DFT results

Calculations on trigonal Ca<sub>2</sub>I<sub>6</sub>Sr in P-31m, #162 with GGA-PBEsol yield a fixed-lattice dE_g/dT near 300 K of -0.896 meV/K, an electronic dielectric constant calculated with PBEsol of 3.8, a static dielectric constant (PBEsol) of 7.9 and an average energy of the IR-active phonons calculated with PBEsol of 16 meV.